Simulation summary

Q: What does SevenNet-0 (machine-learned potential) give for BCl2KSe3Zn2 (R32) (remark: doubtful: it relaxed to a cell whose proportions differ from the given one's by over 8%; without LO-TO splitting)?
A: The highest phonon wavenumber at q = 0 (without LO–TO splitting) is 687 cm-1.

Task: estimate the HISS result for GaN4Sb3 (P3m1).
Answer: average volume per atom 15.0 A^3/atom

Q: What does r²SCAN give for Hf3O8Sn (P1)?
A: The average volume per atom is 11.7 A^3/atom.

Task: estimate the r²SCAN result for K4SnSb2F14 (P-1).
Answer: formation enthalpy -2.85 eV/atom

Measurements on ClRb (rocksalt, Fm-3m) find a band gap of 8.2 eV (80 K, direct, Γ15(3/2)-Γ1 interband threshold, optical absorption).
Task: estimate the HSE06 result for CsCl-type ClRb.
Answer: theoretical band gap 6.50 eV

Q: What does r2SCAN+rVV10 give for Fm-3m TiC(100) on R-3m LiRhO2(0001)?
A: The smallest cross-interface atomic separation is 2.10 Å and the interface dipole barrier is 1.98 eV.

Task: estimate the MACE-MPA-0 (machine-learned potential) result for ZnHg2TeSe2 (Cmc21).
Answer: bulk modulus B 42 GPa

Q: What does r²SCAN give for HfRhGa (P-62m) (remark: metallic, and in good metals electrons carry most of the heat)?
A: The Pugh ratio (K/G) is 3.52, the vl is 4.36 km/s, the shear wave velocity is 1.98 km/s, the mean sound velocity vm is 2.23 km/s, the T_Debye is 261 K and the theoretical minimum κL is 0.71 W/mK.

Q: What does r²SCAN give for the (01-12) Y2Zn2Zr3 surface (R3m) (terminated by Y over Zr)?
A: The WF is 3.19 eV.

Task: estimate the RPBE result for the (111) surface of Pt2Al3Si (Pn-3m).
Answer: *CH3 adsorption energy ΔE from RPBE 0.14 eV

Q: What does r²SCAN give for AgPdPtF6 (P42nm)?
A: The linear pressure coefficient of Eg is -7.3 meV/GPa, the theoretical V(dE_g/dV) is 0.34 eV, the theoretical logarithmic volume derivative of the minimum direct bandgap is 0.29 eV, the d ln M/d ln V is -4.43 and the incompressibility K is 47.1 GPa.

Task: estimate the r²SCAN result for HO10P3PrRb (P-1).
Answer: elastic modulus c45 5.2 GPa, elastic modulus c46 4.9 GPa and elastic modulus c56 5.8 GPa